Calculated properties

At the r2SCAN meta-GGA level, CaCo2Si2 [I4/mmm, no. 139] shows a unit-cell volume of 147.7 Å³ and a number of atoms in the cell of 10.
At the HSE06 hybrid DFT level, Fe3Al2Si4 [Cmcm] shows a unit-cell volume (Z = 4) of 432.0 Å³.